Calculated properties

At the LDA level, Fe3GaCd2 [P4/mmm, no. 123] (remark: doubtful: it relaxed to a cell whose proportions differ from the given one's by over 8%) shows a formation energy of 0.20 eV/atom.

According to PBEsol, Ce2PdZnO6 [R-3] has a formation energy of -2.18 eV/atom.

According to LDA, ordered InP0.4Sb0.6 [Immm, no. 71] (remark: doubtful: it includes the strain energy of another functional's geometry) has a formation energy of 0.02 eV/atom.

At the r²SCAN+U level, Cu2SiO4 [I41/amd, no. 141] shows a formation energy of -1.75 eV/atom.

According to r2SCAN, Y2MoO6 [P2/c, no. 13] (NM calculation) has a formation energy of -3.20 eV/atom.

At the HSE06 level, SrMgCu2As2 [P-3m1, no. 164] (remark: doubtful: it includes the strain energy of another functional's geometry) shows a formation energy of -0.72 eV/atom.

According to PBEsol, LiZrPtIn [P4/nmm, no. 129] has a formation energy of -0.64 eV/atom.

According to r2SCAN, BaSrIr2Rh4In8 [P2/m, no. 10] has a formation energy of -0.41 eV/atom.

According to HSE06, corrected for spin-orbit coupling, orthorhombic SrHfO3 [Pnma, no. 62] has a formation energy of -3.46 eV/atom. Experimentally, it has a formation enthalpy of -426.26 kcal/mol (298 K).

According to r2SCAN, Sr3Si5 [Cmcm] has a formation energy of -0.42 eV/atom.

At the r²SCAN+rVV10 level, SrLa2Bi2 [P4/mbm, no. 127] shows a formation energy of -1.06 eV/atom.

According to r²SCAN-L, Rh3Ir [P63/mmc, no. 194] (remark: doubtful: it includes the strain energy of another functional's geometry) has a formation energy of 0.05 eV/atom.

At the r²SCAN+U level, CaMn2(P2O7)2 [P1, no. 1] shows a formation energy of -2.50 eV/atom.

According to r2SCAN, PaPtCuSi2 [I-4m2] has a formation energy of -0.76 eV/atom.

According to r2SCAN, HfZrCo2Al8Sb4 [I4/mmm, no. 139] has a formation energy of -0.10 eV/atom.

At the r²SCAN+rVV10 level, Sr2PtAl [R3m, no. 160] shows a formation energy of -0.68 eV/atom.

According to r²SCAN+U, Sr5La5CuNi4O20 [P1, no. 1] has a formation energy of -2.64 eV/atom.

According to r²SCAN+rVV10, YS2Br2 [P-1, no. 2] has a formation energy of -1.49 eV/atom.

At the r²SCAN+rVV10 level, NaLuSe2 [R-3m] shows a formation energy of -1.93 eV/atom.

According to optB88-vdW, A15 Ti3Ir [Pm-3n, no. 223] has a formation energy of -0.61 eV/atom.

According to r²SCAN+D3(BJ), a two-dimensional (2D) nanosheet of IrNi3Se8 [P-3m1, no. 164] (1L) has a formation energy of -0.20 eV/atom.

At the r2SCAN level, NaTi2PbO6 [C2/c, no. 15] shows a formation energy of -2.52 eV/atom.

According to r2SCAN, Al3GaN3P [Cm] has a formation energy of -0.92 eV/atom.

At the r²SCAN+rVV10 level, C14H12N2O3 [P-1] shows a formation energy of -0.21 eV/atom.